Calculated properties

[PBE force theorem, Monte Carlo] MnBr in R-3m, transition: Néel: antiferromagnetic ordering temperature T_N (force theorem) = 432 K
[PBE force theorem, Monte Carlo] V-Co-Zn compound VCo2Zn in Fm-3m, transition: Néel: antiferromagnetic ordering temperature T_N (force theorem) = 185 K
[PBE force theorem, Monte Carlo] Rb2MnPdF6 in P4/mmm, transition: Néel: antiferromagnetic ordering temperature T_N (force theorem) = 521 K
[PBE force theorem, Monte Carlo] Li2TcI6 (lithium technetium iodide) in C2/m, transition: Néel: antiferromagnetic ordering temperature T_N (force theorem) = 51 K
[PBE force theorem, Monte Carlo] zinc-blende CoO, transition: Néel: antiferromagnetic ordering temperature T_N (force theorem) = 82 K [measured: CoO (phase not stated): Néel temperature 293 K (single crystal, simultaneous cubic to pseudo-tetragonal structural transition)]